Computed values

formula; symmetry; method; result; measured
Na3SbS4; R3c; r²SCAN; "crystallographic density D_x 2.79 g/cm^3; decomposition energy ΔE_d (compound minus competing phases) -15 meV/atom; cohesive energy E_c 3.14 eV/atom"; -
L12 ScPt₃; -; r²SCAN; "crystallographic density D_x 16.63 g/cm^3; cohesive energy E_c 6.39 eV/atom; density of states at the Fermi energy 0.73 per eV per atom"; -
ThSb; Fm-3m; r2SCAN+rVV10; "crystallographic density D_x 9.18 g/cm^3; decomposition energy ΔE_d (compound minus competing phases) -46 meV/atom; cohesive energy E_c 5.70 eV/atom; density of states at the Fermi energy 0.73 per eV per atom"; -
TaNiSi; P-62m; r²SCAN; "crystallographic density D_x 11.12 g/cm^3; decomposition energy ΔE_d (compound minus competing phases) 103 meV/atom; cohesive energy E_c 6.37 eV/atom; density of states at the Fermi energy 0.72 per eV per atom"; -
Ca₂Ni₃Mn₂O₁₂; C2/m; r2SCAN+U; "crystallographic density D_x 4.29 g/cm^3; decomposition energy ΔE_d (compound minus competing phases) 41 meV/atom"; -
Mg₂SiS₄; Pnma; r²SCAN; "crystallographic density D_x 2.05 g/cm^3; decomposition energy ΔE_d (compound minus competing phases) 81 meV/atom; cohesive energy E_c 4.09 eV/atom"; -
Ba3CdNb2O9; P-3m1; r²SCAN; "crystallographic density D_x 6.49 g/cm^3; decomposition energy ΔE_d (compound minus competing phases) -40 meV/atom; cohesive energy E_c 6.01 eV/atom"; -
Ca₃BN₄; P4/mmm; r²SCAN; "crystallographic density D_x 2.75 g/cm^3; cohesive energy E_c 5.06 eV/atom; density of states at the Fermi energy 0.26 per eV per atom"; -
Re₂SeS₃; P1̄; r²SCAN; "crystallographic density D_x 7.51 g/cm^3; decomposition energy ΔE_d (compound minus competing phases) 13 meV/atom; cohesive energy E_c 5.02 eV/atom"; -
Ti3Mo2Ga3H; C2/m; r²SCAN; "crystallographic density D_x 7.22 g/cm^3; decomposition energy ΔE_d (compound minus competing phases) 92 meV/atom; cohesive energy E_c 4.36 eV/atom; density of states at the Fermi energy 0.51 per eV per atom"; -
TbTe; Fm3̄m; r2SCAN+rVV10; "crystallographic density D_x 8.20 g/cm^3; decomposition energy ΔE_d (compound minus competing phases) 33 meV/atom; density of states at the Fermi energy 0.54 per eV per atom"; -
Sr₂ScSbO₆; Fm3̄m; r2SCAN+rVV10; "crystallographic density D_x 5.59 g/cm^3; decomposition energy ΔE_d (compound minus competing phases) 15 meV/atom; cohesive energy E_c 5.82 eV/atom"; Sr2ScSbO6 (tetragonal): density 5.49 g/cm³
Cu15Si4-type Li₁₅Ge₄; -; r²SCAN; "crystallographic density D_x 2.16 g/cm^3; decomposition energy ΔE_d (compound minus competing phases) -11 meV/atom; cohesive energy E_c 2.42 eV/atom; density of states at the Fermi energy 0.33 per eV per atom"; -
Ti₄Nb₁₃; I4/m; GGA-PBEsol; "crystallographic density D_x 7.90 g/cm^3; density of states at the Fermi energy 1.61 per eV per atom"; -
YZnSi; P-6m2; r²SCAN; "crystallographic density D_x 5.15 g/cm^3; decomposition energy ΔE_d (compound minus competing phases) -44 meV/atom; cohesive energy E_c 4.14 eV/atom; density of states at the Fermi energy 0.39 per eV per atom"; -
Li3Ir; Fm-3m; r²SCAN; "crystallographic density D_x 6.80 g/cm^3; cohesive energy E_c 2.89 eV/atom; density of states at the Fermi energy 0.162 per eV per atom"; -
half-Heusler LuNiSb; F4̄3m; r²SCAN; "crystallographic density D_x 9.79 g/cm^3; decomposition energy ΔE_d (compound minus competing phases) -149 meV/atom; cohesive energy E_c 4.80 eV/atom"; -
LiCuMn₂O₈(O₂); P1; GGA-PBE; "crystallographic density D_x 1.94 g/cm^3; decomposition energy ΔE_d (compound minus competing phases) 1 meV/atom; cohesive energy E_c 4.25 eV/atom"; -
NiFe₃O₅F; C2; r2SCAN+U; "crystallographic density D_x 5.26 g/cm^3; decomposition energy ΔE_d (compound minus competing phases) 29 meV/atom"; -
K₃LuCl₆; R3̄; GGA-PBE; "crystallographic density D_x 2.41 g/cm^3; decomposition energy ΔE_d (compound minus competing phases) 11 meV/atom; cohesive energy E_c 3.69 eV/atom"; -
Ag₃SCl; Pm3̄m; r²SCAN; "crystallographic density D_x 5.78 g/cm^3; decomposition energy ΔE_d (compound minus competing phases) 90 meV/atom; cohesive energy E_c 2.82 eV/atom"; -
Ca₂Sb; I4/mmm; r2SCAN+rVV10; "crystallographic density D_x 3.58 g/cm^3; decomposition energy ΔE_d (compound minus competing phases) -3 meV/atom; cohesive energy E_c 3.47 eV/atom"; Ca2Sb (I4mm): density 3.65 g/cm³ (single crystal)
ScPdZn₂; Cmcm; r²SCAN; "crystallographic density D_x 7.05 g/cm^3; decomposition energy ΔE_d (compound minus competing phases) 34 meV/atom; cohesive energy E_c 3.32 eV/atom; density of states at the Fermi energy 0.53 per eV per atom"; -
RbCl; F4̄3m; GGA-PBEsol; crystallographic density D_x 2.08 g/cm^3; RbCl (cubic, Fm-3m): density 2.76 g/cm³ (298 K)
Mn₄CuZnAl₂; P4/mmm; r²SCAN; "crystallographic density D_x 5.97 g/cm^3; decomposition energy ΔE_d (compound minus competing phases) 64 meV/atom; cohesive energy E_c 3.33 eV/atom; density of states at the Fermi energy 0.47 per eV per atom"; -
UOS; P4/nmm; r2SCAN+rVV10; "crystallographic density D_x 9.61 g/cm^3; cohesive energy E_c 6.80 eV/atom"; density 9.644 g/cm³ (tetragonal)
Sm₂Zn₅As₆; P3m1; r²SCAN; "crystallographic density D_x 6.12 g/cm^3; density of states at the Fermi energy 0.339 per eV per atom"; -
Ra₂BiPaO₆; R3̄; r²SCAN; "crystallographic density D_x 9.09 g/cm^3; decomposition energy ΔE_d (compound minus competing phases) -10 meV/atom; cohesive energy E_c 5.78 eV/atom"; -
SrZn₂; Imma; r²SCAN; "crystallographic density D_x 5.18 g/cm^3; decomposition energy ΔE_d (compound minus competing phases) -11 meV/atom; cohesive energy E_c 1.83 eV/atom; density of states at the Fermi energy 0.52 per eV per atom"; -
ZrTiO₂; P31m; r²SCAN; "crystallographic density D_x 6.14 g/cm^3; cohesive energy E_c 6.83 eV/atom; density of states at the Fermi energy 0.05 per eV per atom"; -
KNa₂Cu₃Sb₂; R3̄m; r2SCAN+rVV10; "crystallographic density D_x 4.62 g/cm^3; decomposition energy ΔE_d (compound minus competing phases) 57 meV/atom; cohesive energy E_c 2.93 eV/atom"; -
SrMgBiH; P3̄m1; GGA-PBEsol; crystallographic density D_x 5.41 g/cm^3; -